We ran PET-OMAD-S (machine-learned potential) on BeZn2SeTe2 in P3m1 and found that its cell volume V (Z = 1) is 144.7 Å³.

When tetragonal Ta3Cr in P4/mmm is calculated with WC, the cell volume V is 64.42 Å³, the number of formula units Z is 1 and the volume per atom is 16.10 Å³.

When tetragonal Ta2Mo3 in I4/mmm is calculated with r2SCAN+SOC, the cell volume V is 164.2 Å³ and the number of atoms in the cell is 10.

We ran DFT-PBEsol on HfCu2In in Fm-3m and found that its cell volume V is 251.7 Å³ and its number of atoms in the cell is 16.

We ran MS2 on monoclinic Ba2GaSe4 in P2_1/c and found that its cell volume V (Z = 8) is 1729 Å³.

When monoclinic CsGaO2 in C2/c is calculated with DFT-r2SCAN, the cell volume V (Z = 4) is 345.3 Å³.

When CsSnF2Br in Cm is calculated with DFT-PBEsol, the cell volume V (Z = 2) is 297.1 Å³ and the volume per atom is 29.71 Å³.

We ran r2SCAN+rVV10 on AgCu3S5 in P-6m2 and found that its cell volume V (Z = 1) is 161.6 Å³ and its volume per atom is 17.96 Å³.